Calculated properties

tetragonal NbPtSi2 (No. 129); GGA-PBEsol; unit-cell volume: 120.4 Å³; number of atoms in the cell: 8; volume per atom: 15.05 Å³